C12H12Cl4N2Pt in P-1, #2 was studied in r2SCAN+rVV10, where its C 2p orbital occupancy per atom equals 2.6, its centroid of the occupied C 2p PDOS (E_VBM = 0) equals -5.82 eV, its Cl 3p orbital occupancy per atom equals 5.5 and its centroid of the occupied Cl 3p PDOS (E_VBM = 0) equals -2.60 eV.
Within r2SCAN+U+rVV10, Tl2PbCrCl6 in P-1, #2 is found to have a Cr 3d orbital occupancy per atom of 4.6, a centroid of the occupied Cr 3d PDOS (E_VBM = 0) of -2.06 eV, a Cl 3p orbital occupancy per atom of 5.5 and a centroid of the occupied Cl 3p PDOS (E_VBM = 0) of -3.61 eV.
Within r2SCAN+rVV10, C2H3N in P21/c is found to have a C 2p orbital occupancy per atom of 2.9, a centroid of the occupied C 2p PDOS (E_VBM = 0) of -3.05 eV, a H 1s orbital occupancy per atom of 0.7, a centroid of the occupied H 1s PDOS (E_VBM = 0) of -3.93 eV, a N 2p orbital occupancy per atom of 3.6 and a centroid of the occupied N 2p PDOS (E_VBM = 0) of -0.87 eV.
Within r2SCAN, Ca2Pd4Ga3Si in P-4m2, #115 is found to have a Si 3p orbital occupancy per atom of 3.0 and an EF-referenced center of mass of the occupied Si 3p partial DOS of -3.26 eV.
Within r2SCAN+rVV10, Na3PuSb2Te6 in C2/m, #12 is found to have a Te 5s orbital occupancy per atom of 1.8, a centroid of the occupied Te 5s PDOS (E_VBM = 0) of -10.64 eV, a Te 5p orbital occupancy per atom of 4.6 and a centroid of the occupied Te 5p PDOS (E_VBM = 0) of -2.07 eV.
C9H16ClCuNO8 in P-1, #2 was studied in r2SCAN+rVV10, where its C 2p orbital occupancy per atom equals 2.5, its centroid of the occupied C 2p PDOS (E_VBM = 0) equals -5.48 eV, its O 2p orbital occupancy per atom equals 4.9, its centroid of the occupied O 2p PDOS (E_VBM = 0) equals -4.22 eV, its Cl 3p orbital occupancy per atom equals 5.7 and its centroid of the occupied Cl 3p PDOS (E_VBM = 0) equals -1.14 eV.
Sr4AuIn3 in P4/mmm, #123 was studied in r2SCAN, where its Au 5d orbital occupancy per atom equals 9.9, its EF-referenced center of mass of the occupied Au 5d partial DOS equals -4.33 eV, its In 5s orbital occupancy per atom equals 1.6, its EF-referenced center of mass of the occupied In 5s partial DOS equals -5.14 eV, its In 5p orbital occupancy per atom equals 2.7 and its EF-referenced center of mass of the occupied In 5p partial DOS equals -1.18 eV.
Within r2SCAN+rVV10, C13H13N3O6 in P-1, #2 is found to have a C 2p orbital occupancy per atom of 2.7, a centroid of the occupied C 2p PDOS (E_VBM = 0) of -4.38 eV, a H 1s orbital occupancy per atom of 0.7, a centroid of the occupied H 1s PDOS (E_VBM = 0) of -4.65 eV, an O 2p orbital occupancy per atom of 4.4 and a centroid of the occupied O 2p PDOS (E_VBM = 0) of -3.00 eV.
Within r2SCAN, ScZrSn in P4/nmm is found to have a Sn 5p orbital occupancy per atom of 3.4 and an EF-referenced center of mass of the occupied Sn 5p partial DOS of -2.31 eV.
Within r2SCAN+rVV10, KNb2Cl11 in P-1 is found to have a K 3p orbital occupancy per atom of 6.0, a centroid of the occupied K 3p PDOS (E_VBM = 0) of -11.51 eV, a Nb 4d orbital occupancy per atom of 3.5, a Cl 3p orbital occupancy per atom of 5.3 and a centroid of the occupied Cl 3p PDOS (E_VBM = 0) of -1.71 eV.
Ag4Au3Sn in Immm, #71 was studied in r2SCAN, where its Sn 5p orbital occupancy per atom equals 3.0 and its EF-referenced center of mass of the occupied Sn 5p partial DOS equals -3.74 eV.
Within r2SCAN, YZn2Sn in P4/mmm is found to have a Sn 5p orbital occupancy per atom of 3.3 and an EF-referenced center of mass of the occupied Sn 5p partial DOS of -2.90 eV.
Li2CrP2O7 in P2_1, #4 was studied in r2SCAN+U, where its Cr 3d orbital occupancy per atom equals 4.4, its centroid of the occupied Cr 3d PDOS (E_VBM = 0) equals -1.45 eV, its P 3p orbital occupancy per atom equals 1.0, its centroid of the occupied P 3p PDOS (E_VBM = 0) equals -7.34 eV, its O 2p orbital occupancy per atom equals 4.9 and its centroid of the occupied O 2p PDOS (E_VBM = 0) equals -5.21 eV.
Within r2SCAN, Ca2CuAuSb2 in Pm is found to have a Sb 5p orbital occupancy per atom of 4.4 and an EF-referenced center of mass of the occupied Sb 5p partial DOS of -2.99 eV.
Li2ZnRhF8 in Cmmm was studied in r2SCAN, where its Zn 3d orbital occupancy per atom equals 9.9, its centroid of the occupied Zn 3d PDOS (E_VBM = 0) equals -3.62 eV, its Rh 4d orbital occupancy per atom equals 6.6, its centroid of the occupied Rh 4d PDOS (E_VBM = 0) equals -3.45 eV, its F 2p orbital occupancy per atom equals 5.6 and its centroid of the occupied F 2p PDOS (E_VBM = 0) equals -3.53 eV.
BaPd2InSi in P4/nmm, #129 was studied in r2SCAN, where its Ba 5p orbital occupancy per atom equals 5.9, its EF-referenced center of mass of the occupied Ba 5p partial DOS equals -13.38 eV, its Pd 4d orbital occupancy per atom equals 9.4, its EF-referenced center of mass of the occupied Pd 4d partial DOS equals -3.36 eV, its In 5s orbital occupancy per atom equals 1.3 and its EF-referenced center of mass of the occupied In 5s partial DOS equals -5.40 eV.
TaMo5 in P4/mmm, #123 was studied in r2SCAN, where its Ta 5d orbital occupancy per atom equals 3.9, its EF-referenced center of mass of the occupied Ta 5d partial DOS equals -2.51 eV, its Mo 4d orbital occupancy per atom equals 5.2 and its EF-referenced center of mass of the occupied Mo 4d partial DOS equals -2.75 eV.
Hf4Co2Bi5 in P2/m, #10 was studied in r2SCAN+rVV10, where its Bi 6p orbital occupancy per atom equals 3.4 and its EF-referenced center of mass of the occupied Bi 6p partial DOS equals -2.72 eV.
Within r2SCAN+rVV10, Ba2Ni2Rh in R-3m, #166 is found to have a Ba 5p orbital occupancy per atom of 6.0, an EF-referenced center of mass of the occupied Ba 5p partial DOS of -14.13 eV, a Ni 3d orbital occupancy per atom of 8.9, an EF-referenced center of mass of the occupied Ni 3d partial DOS of -1.76 eV, a Rh 4d orbital occupancy per atom of 8.6 and an EF-referenced center of mass of the occupied Rh 4d partial DOS of -2.52 eV.
Within r2SCAN, Ba5PdAu2O in Cmc2_1, #36 is found to have an O 2p orbital occupancy per atom of 5.2 and an EF-referenced center of mass of the occupied O 2p partial DOS of -3.66 eV.
Sr8RhAu2In in P2/m was studied in r2SCAN, where its Rh 4d orbital occupancy per atom equals 9.2, its EF-referenced center of mass of the occupied Rh 4d partial DOS equals -1.66 eV, its Au 5d orbital occupancy per atom equals 9.9, its EF-referenced center of mass of the occupied Au 5d partial DOS equals -4.85 eV, its In 5s orbital occupancy per atom equals 1.8 and its EF-referenced center of mass of the occupied In 5s partial DOS equals -5.26 eV.
Within r2SCAN+rVV10, C34H28N4 in C2/m, #12 is found to have a C 2p orbital occupancy per atom of 2.8, a centroid of the occupied C 2p PDOS (E_VBM = 0) of -5.13 eV, a H 1s orbital occupancy per atom of 0.7, a centroid of the occupied H 1s PDOS (E_VBM = 0) of -5.20 eV, a N 2p orbital occupancy per atom of 3.4 and a centroid of the occupied N 2p PDOS (E_VBM = 0) of -4.38 eV.
Within r2SCAN, AgAuGa2S4 in I-4, #82 is found to have an Ag 4d orbital occupancy per atom of 9.8, a centroid of the occupied Ag 4d PDOS (E_VBM = 0) of -3.20 eV, an Au 5d orbital occupancy per atom of 9.7, a centroid of the occupied Au 5d PDOS (E_VBM = 0) of -2.88 eV, a Ga 4s orbital occupancy per atom of 1.0 and a centroid of the occupied Ga 4s PDOS (E_VBM = 0) of -8.37 eV.
Within r2SCAN, tetragonal GdC2 is found to have a Gd 5d orbital occupancy per atom of 1.8, an EF-referenced center of mass of the occupied Gd 5d partial DOS of -4.24 eV, a Gd 4f orbital occupancy per atom of 7.1, an EF-referenced center of mass of the occupied Gd 4f partial DOS of -5.33 eV, a C 2p orbital occupancy per atom of 3.0 and an EF-referenced center of mass of the occupied C 2p partial DOS of -4.92 eV.
Within r2SCAN, BaRh5As3 in Cmcm, #63 is found to have an As 4p orbital occupancy per atom of 3.5 and an EF-referenced center of mass of the occupied As 4p partial DOS of -4.47 eV.
ScHfZrAl in Pmmm, #47 was studied in r2SCAN, where its Al 3p orbital occupancy per atom equals 2.5 and its EF-referenced center of mass of the occupied Al 3p partial DOS equals -2.29 eV.
Within r2SCAN+rVV10, Cs2LiAgCl4 in P4mm, #99 is found to have a Cs 5p orbital occupancy per atom of 6.0, a centroid of the occupied Cs 5p PDOS (E_VBM = 0) of -7.37 eV, an Ag 4d orbital occupancy per atom of 9.9, a centroid of the occupied Ag 4d PDOS (E_VBM = 0) of -2.17 eV, a Cl 3p orbital occupancy per atom of 5.7 and a centroid of the occupied Cl 3p PDOS (E_VBM = 0) of -2.44 eV.
Within r2SCAN, tetragonal PrVO4 in I4_1/amd, #141 is found to have a Pr 5d orbital occupancy per atom of 1.1, a centroid of the occupied Pr 5d PDOS (E_VBM = 0) of -2.37 eV, a V 3d orbital occupancy per atom of 2.9, a centroid of the occupied V 3d PDOS (E_VBM = 0) of -2.82 eV, an O 2p orbital occupancy per atom of 4.8 and a centroid of the occupied O 2p PDOS (E_VBM = 0) of -1.75 eV.
BaPbOS in Pca2_1, #29 was studied in r2SCAN+rVV10, where its Ba 5p orbital occupancy per atom equals 5.9, its centroid of the occupied Ba 5p PDOS (E_VBM = 0) equals -11.48 eV, its Pb 6s orbital occupancy per atom equals 1.8, its centroid of the occupied Pb 6s PDOS (E_VBM = 0) equals -6.56 eV, its Pb 6p orbital occupancy per atom equals 1.5 and its centroid of the occupied Pb 6p PDOS (E_VBM = 0) equals -2.30 eV.
La6Ge2Bi in Immm, #71 was studied in r2SCAN, where its Ge 4p orbital occupancy per atom equals 2.8, its EF-referenced center of mass of the occupied Ge 4p partial DOS equals -2.11 eV, its Bi 6s orbital occupancy per atom equals 1.6, its EF-referenced center of mass of the occupied Bi 6s partial DOS equals -10.97 eV, its Bi 6p orbital occupancy per atom equals 3.6 and its EF-referenced center of mass of the occupied Bi 6p partial DOS equals -2.60 eV.
Within r2SCAN+rVV10, C14H12CdN6O2S2 in P2_1/c, #14 is found to have a N 2p orbital occupancy per atom of 3.8, a centroid of the occupied N 2p PDOS (E_VBM = 0) of -4.45 eV, a H 1s orbital occupancy per atom of 0.6, a centroid of the occupied H 1s PDOS (E_VBM = 0) of -6.67 eV, a S 3p orbital occupancy per atom of 4.4 and a centroid of the occupied S 3p PDOS (E_VBM = 0) of -1.82 eV.
Zr3As2 in Pnma, #62 was studied in r2SCAN, where its Zr 4d orbital occupancy per atom equals 3.1, its EF-referenced center of mass of the occupied Zr 4d partial DOS equals -2.30 eV, its As 4s orbital occupancy per atom equals 1.5, its EF-referenced center of mass of the occupied As 4s partial DOS equals -11.79 eV, its As 4p orbital occupancy per atom equals 3.7 and its EF-referenced center of mass of the occupied As 4p partial DOS equals -3.90 eV.